Computed values

- GaSiP (R3m): BLYP volume of the conventional unit cell (hexagonal axes) 391.0 Å³, number of atoms in the cell 18, volume per atom 21.72 Å³